DFT results

r²SCAN predicts that Sc2Mo2C3 (C2/m) has a Drude plasma energy ħΩ_p of 2.64 eV, a Fermi velocity v_F (rms) of 3.77 ×10⁵ m/s, a product of resistivity and mean free path of 29.2 ×10⁻¹⁶ Ω m², a lowest plasma frequency ω_p of 2.08 eV, a max. plasma freq. of 3.26 eV and an electrical resistivity times electron mean free path (ρ·λ) for transport along the best axis of 18.9 ×10⁻¹⁶ Ω m².
r²SCAN predicts that NiRuZnAl (Pmmm) has a Drude plasma energy ħΩ_p of 4.95 eV, a Fermi velocity v_F (rms) of 5.23 ×10⁵ m/s, a product of resistivity and mean free path of 11.6 ×10⁻¹⁶ Ω m², a lowest plasma frequency ω_p of 3.97 eV, a max. plasma freq. of 5.57 eV and an electrical resistivity times electron mean free path (ρ·λ) for transport along the best axis of 10.1 ×10⁻¹⁶ Ω m².
r2SCAN+rVV10 predicts that La5AlSe4 (I4/m) has a Drude plasma energy ħΩ_p of 3.00 eV, a Fermi velocity v_F (rms) of 5.00 ×10⁵ m/s, a product of resistivity and mean free path of 28.2 ×10⁻¹⁶ Ω m², a lowest plasma frequency ω_p of 2.76 eV, a max. plasma freq. of 3.44 eV and an electrical resistivity times electron mean free path (ρ·λ) for transport along the best axis of 22.1 ×10⁻¹⁶ Ω m².
r²SCAN predicts that ordered Rb₀.₅Na₀.₅N₂ (No. 141) has a Drude plasma energy ħΩ_p of 2.00 eV, a Fermi velocity v_F (rms) of 2.85 ×10⁵ m/s, a product of resistivity and mean free path of 39.2 ×10⁻¹⁶ Ω m², a lowest plasma frequency ω_p of 1.15 eV, a max. plasma freq. of 2.31 eV and an electrical resistivity times electron mean free path (ρ·λ) for transport along the best axis of 30.0 ×10⁻¹⁶ Ω m².
r²SCAN gives the calcium nickel palladium antimonide Ca₂NiPd₃Sb₄ (No. 115) a Drude plasma energy ħΩ_p of 3.92 eV, a Fermi velocity v_F (rms) of 5.44 ×10⁵ m/s, a product of resistivity and mean free path of 18.3 ×10⁻¹⁶ Ω m², a lowest plasma frequency ω_p of 3.36 eV, a max. plasma freq. of 4.17 eV and an electrical resistivity times electron mean free path (ρ·λ) for transport along the best axis of 16.1 ×10⁻¹⁶ Ω m².
r²SCAN predicts that intermetallic TiFe₆Al (No. 123) has a Drude plasma energy ħΩ_p of 3.53 eV, a Fermi velocity v_F (rms) of 3.79 ×10⁵ m/s, a product of resistivity and mean free path of 17.1 ×10⁻¹⁶ Ω m², a lowest plasma frequency ω_p of 3.09 eV, a max. plasma freq. of 3.73 eV and an electrical resistivity times electron mean free path (ρ·λ) for transport along the best axis of 14.9 ×10⁻¹⁶ Ω m².
r²SCAN gives intermetallic Ti₈MnCu₃ (No. 123) a Drude plasma energy ħΩ_p of 3.00 eV, a Fermi velocity v_F (rms) of 2.93 ×10⁵ m/s, a product of resistivity and mean free path of 18.0 ×10⁻¹⁶ Ω m², a lowest plasma frequency ω_p of 1.94 eV, a max. plasma freq. of 3.40 eV and an electrical resistivity times electron mean free path (ρ·λ) for transport along the best axis of 14.0 ×10⁻¹⁶ Ω m².
r²SCAN predicts that Ir2InB2 (Fddd) has a Drude plasma energy ħΩ_p of 3.58 eV, a Fermi velocity v_F (rms) of 6.20 ×10⁵ m/s, a product of resistivity and mean free path of 24.1 ×10⁻¹⁶ Ω m², a lowest plasma frequency ω_p of 3.17 eV, a max. plasma freq. of 4.12 eV and an electrical resistivity times electron mean free path (ρ·λ) for transport along the best axis of 17.2 ×10⁻¹⁶ Ω m².
r²SCAN predicts that intermetallic Hf₄Zn₃In (No. 47) has a Drude plasma energy ħΩ_p of 3.64 eV, a Fermi velocity v_F (rms) of 3.88 ×10⁵ m/s, a product of resistivity and mean free path of 15.6 ×10⁻¹⁶ Ω m², a lowest plasma frequency ω_p of 3.14 eV, a max. plasma freq. of 3.86 eV and an electrical resistivity times electron mean free path (ρ·λ) for transport along the best axis of 13.7 ×10⁻¹⁶ Ω m².
r²SCAN gives intermetallic TiNb₃Ir₄ (No. 123) a Drude plasma energy ħΩ_p of 5.85 eV, a Fermi velocity v_F (rms) of 5.39 ×10⁵ m/s, a product of resistivity and mean free path of 8.62 ×10⁻¹⁶ Ω m², a lowest plasma frequency ω_p of 4.48 eV, a max. plasma freq. of 6.43 eV and an electrical resistivity times electron mean free path (ρ·λ) for transport along the best axis of 7.16 ×10⁻¹⁶ Ω m².
r²SCAN predicts that V₄C₃As (No. 194) has a Drude plasma energy ħΩ_p of 3.06 eV, a Fermi velocity v_F (rms) of 2.45 ×10⁵ m/s, a product of resistivity and mean free path of 14.0 ×10⁻¹⁶ Ω m², a lowest plasma frequency ω_p of 2.94 eV, a max. plasma freq. of 3.13 eV and an electrical resistivity times electron mean free path (ρ·λ) for transport along the best axis of 14.0 ×10⁻¹⁶ Ω m².
r²SCAN gives the lanthanum iridium germanide LaIrGe (No. 62) a Drude plasma energy ħΩ_p of 3.18 eV, a Fermi velocity v_F (rms) of 3.85 ×10⁵ m/s, a product of resistivity and mean free path of 20.7 ×10⁻¹⁶ Ω m², a lowest plasma frequency ω_p of 3.00 eV, a max. plasma freq. of 3.52 eV and an electrical resistivity times electron mean free path (ρ·λ) for transport along the best axis of 17.9 ×10⁻¹⁶ Ω m².
r²SCAN predicts that Sc5ZrAl4 (P4/mmm) has a Drude plasma energy ħΩ_p of 2.87 eV, a Fermi velocity v_F (rms) of 3.26 ×10⁵ m/s, a product of resistivity and mean free path of 21.2 ×10⁻¹⁶ Ω m², a lowest plasma frequency ω_p of 1.75 eV, a max. plasma freq. of 3.30 eV and an electrical resistivity times electron mean free path (ρ·λ) for transport along the best axis of 16.7 ×10⁻¹⁶ Ω m².
r²SCAN predicts that the strontium lanthanum nickel arsenide SrLaNi₂As₂ (No. 164) has a Drude plasma energy ħΩ_p of 3.21 eV, a Fermi velocity v_F (rms) of 5.30 ×10⁵ m/s, a product of resistivity and mean free path of 25.9 ×10⁻¹⁶ Ω m², a lowest plasma frequency ω_p of 0.45 eV, a max. plasma freq. of 3.92 eV and an electrical resistivity times electron mean free path (ρ·λ) for transport along the best axis of 17.4 ×10⁻¹⁶ Ω m².
r2SCAN+rVV10 predicts that the lanthanum yttrium telluride LaYTe₂ (No. 160) has a Drude plasma energy ħΩ_p of 2.02 eV, a Fermi velocity v_F (rms) of 3.68 ×10⁵ m/s, a product of resistivity and mean free path of 47.1 ×10⁻¹⁶ Ω m², a lowest plasma frequency ω_p of 1.64 eV, a max. plasma freq. of 2.18 eV and an electrical resistivity times electron mean free path (ρ·λ) for transport along the best axis of 42.4 ×10⁻¹⁶ Ω m².
r²SCAN predicts that intermetallic V₃WMo (No. 12) has a Drude plasma energy ħΩ_p of 5.35 eV, a Fermi velocity v_F (rms) of 3.86 ×10⁵ m/s, a product of resistivity and mean free path of 7.42 ×10⁻¹⁶ Ω m², a lowest plasma frequency ω_p of 5.03 eV, a max. plasma freq. of 5.72 eV and an electrical resistivity times electron mean free path (ρ·λ) for transport along the best axis of 6.71 ×10⁻¹⁶ Ω m².
r²SCAN predicts that Ce₃ON₂ (No. 71) has a Drude plasma energy ħΩ_p of 3.31 eV, a Fermi velocity v_F (rms) of 4.24 ×10⁵ m/s, a product of resistivity and mean free path of 21.9 ×10⁻¹⁶ Ω m², a lowest plasma frequency ω_p of 3.00 eV, a max. plasma freq. of 3.77 eV and an electrical resistivity times electron mean free path (ρ·λ) for transport along the best axis of 17.3 ×10⁻¹⁶ Ω m².
r²SCAN gives V4Ni2P3 (Amm2) a Drude plasma energy ħΩ_p of 1.29 eV, a Fermi velocity v_F (rms) of 1.38 ×10⁵ m/s, a product of resistivity and mean free path of 44.6 ×10⁻¹⁶ Ω m², a lowest plasma frequency ω_p of 1.10 eV, a max. plasma freq. of 1.44 eV and an electrical resistivity times electron mean free path (ρ·λ) for transport along the best axis of 35.7 ×10⁻¹⁶ Ω m².
r²SCAN gives intermetallic YHf₃Al₈ (No. 160) a Drude plasma energy ħΩ_p of 2.56 eV, a Fermi velocity v_F (rms) of 3.60 ×10⁵ m/s and a product of resistivity and mean free path of 28.7 ×10⁻¹⁶ Ω m².
r²SCAN gives intermetallic FeRh₅Pt₆ (No. 71) a Drude plasma energy ħΩ_p of 3.28 eV, a Fermi velocity v_F (rms) of 2.21 ×10⁵ m/s, a product of resistivity and mean free path of 11.4 ×10⁻¹⁶ Ω m², a lowest plasma frequency ω_p of 2.83 eV, a max. plasma freq. of 3.53 eV and an electrical resistivity times electron mean free path (ρ·λ) for transport along the best axis of 10.3 ×10⁻¹⁶ Ω m².
r2SCAN+rVV10 gives ordered W₀.₅Mo₀.₅Te₀.₅S₁.₅ (No. 156) a Drude plasma energy ħΩ_p of 0.55 eV, a Fermi velocity v_F (rms) of 1.96 ×10⁵ m/s, a product of resistivity and mean free path of 346 ×10⁻¹⁶ Ω m², a lowest plasma frequency ω_p of 0.00 eV, a max. plasma freq. of 0.68 eV and an electrical resistivity times electron mean free path (ρ·λ) for transport along the best axis of 230 ×10⁻¹⁶ Ω m².
r²SCAN gives the vanadium aluminum carbide V₅AlC₂ (No. 71) a Drude plasma energy ħΩ_p of 3.31 eV, a Fermi velocity v_F (rms) of 3.22 ×10⁵ m/s, a product of resistivity and mean free path of 15.3 ×10⁻¹⁶ Ω m², a lowest plasma frequency ω_p of 2.55 eV, a max. plasma freq. of 3.72 eV and an electrical resistivity times electron mean free path (ρ·λ) for transport along the best axis of 11.4 ×10⁻¹⁶ Ω m².
r²SCAN predicts that Ca2Pd3PtSn4 (P-4m2) has a Drude plasma energy ħΩ_p of 5.11 eV, a Fermi velocity v_F (rms) of 7.31 ×10⁵ m/s, a product of resistivity and mean free path of 14.1 ×10⁻¹⁶ Ω m², a lowest plasma frequency ω_p of 3.32 eV, a max. plasma freq. of 5.80 eV and an electrical resistivity times electron mean free path (ρ·λ) for transport along the best axis of 10.7 ×10⁻¹⁶ Ω m².
r²SCAN predicts that intermetallic Zr₂Ti₅Ni₂Zn (No. 127) has a Drude plasma energy ħΩ_p of 2.64 eV, a Fermi velocity v_F (rms) of 2.13 ×10⁵ m/s, a product of resistivity and mean free path of 16.7 ×10⁻¹⁶ Ω m², a lowest plasma frequency ω_p of 1.43 eV, a max. plasma freq. of 4.10 eV and an electrical resistivity times electron mean free path (ρ·λ) for transport along the best axis of 7.46 ×10⁻¹⁶ Ω m².
r2SCAN+rVV10 predicts that Y₄BiAs₂Te (No. 10) has a Drude plasma energy ħΩ_p of 3.47 eV, a Fermi velocity v_F (rms) of 6.99 ×10⁵ m/s, a product of resistivity and mean free path of 28.8 ×10⁻¹⁶ Ω m², a lowest plasma frequency ω_p of 3.19 eV, a max. plasma freq. of 3.64 eV and an electrical resistivity times electron mean free path (ρ·λ) for transport along the best axis of 27.0 ×10⁻¹⁶ Ω m².
r²SCAN predicts that intermetallic ZrTaCo (No. 70) has a Drude plasma energy ħΩ_p of 2.08 eV, a Fermi velocity v_F (rms) of 1.92 ×10⁵ m/s, a product of resistivity and mean free path of 23.8 ×10⁻¹⁶ Ω m², a lowest plasma frequency ω_p of 1.92 eV, a max. plasma freq. of 2.24 eV and an electrical resistivity times electron mean free path (ρ·λ) for transport along the best axis of 20.8 ×10⁻¹⁶ Ω m².
r2SCAN+rVV10 gives the calcium gold antimonide Ca₂Au₂Sb (No. 71) a Drude plasma energy ħΩ_p of 4.65 eV, a Fermi velocity v_F (rms) of 7.05 ×10⁵ m/s, a product of resistivity and mean free path of 18.0 ×10⁻¹⁶ Ω m², a lowest plasma frequency ω_p of 3.29 eV, a max. plasma freq. of 5.81 eV and an electrical resistivity times electron mean free path (ρ·λ) for transport along the best axis of 13.0 ×10⁻¹⁶ Ω m².
r²SCAN gives ordered Zr₀.₂₅Ti₀.₇₅Sb₀.₅As₀.₅ (No. 156) a Drude plasma energy ħΩ_p of 2.15 eV, a Fermi velocity v_F (rms) of 2.97 ×10⁵ m/s, a product of resistivity and mean free path of 34.2 ×10⁻¹⁶ Ω m², a lowest plasma frequency ω_p of 1.78 eV, a max. plasma freq. of 2.31 eV and an electrical resistivity times electron mean free path (ρ·λ) for transport along the best axis of 29.7 ×10⁻¹⁶ Ω m².
r²SCAN predicts that intermetallic Rh₅Ir₂Zn (No. 139) has a Drude plasma energy ħΩ_p of 5.29 eV, a Fermi velocity v_F (rms) of 3.73 ×10⁵ m/s, a product of resistivity and mean free path of 7.18 ×10⁻¹⁶ Ω m², a lowest plasma frequency ω_p of 4.61 eV, a max. plasma freq. of 5.60 eV and an electrical resistivity times electron mean free path (ρ·λ) for transport along the best axis of 6.51 ×10⁻¹⁶ Ω m².
r²SCAN gives SrY2Ag (P4mm) a Drude plasma energy ħΩ_p of 2.50 eV, a Fermi velocity v_F (rms) of 4.14 ×10⁵ m/s, a product of resistivity and mean free path of 35.3 ×10⁻¹⁶ Ω m², a lowest plasma frequency ω_p of 1.12 eV, a max. plasma freq. of 2.96 eV and an electrical resistivity times electron mean free path (ρ·λ) for transport along the best axis of 25.9 ×10⁻¹⁶ Ω m².
r²SCAN gives intermetallic ScNi₉Zn₂ (No. 123) a Drude plasma energy ħΩ_p of 3.85 eV, a Fermi velocity v_F (rms) of 3.10 ×10⁵ m/s, a product of resistivity and mean free path of 12.4 ×10⁻¹⁶ Ω m², a lowest plasma frequency ω_p of 3.10 eV, a max. plasma freq. of 4.18 eV and an electrical resistivity times electron mean free path (ρ·λ) for transport along the best axis of 10.4 ×10⁻¹⁶ Ω m².
r²SCAN predicts that Ca3Ir2Cu2Si4 (Immm) has a Drude plasma energy ħΩ_p of 3.41 eV, a Fermi velocity v_F (rms) of 5.23 ×10⁵ m/s, a product of resistivity and mean free path of 22.6 ×10⁻¹⁶ Ω m², a lowest plasma frequency ω_p of 1.86 eV, a max. plasma freq. of 4.04 eV and an electrical resistivity times electron mean free path (ρ·λ) for transport along the best axis of 16.0 ×10⁻¹⁶ Ω m².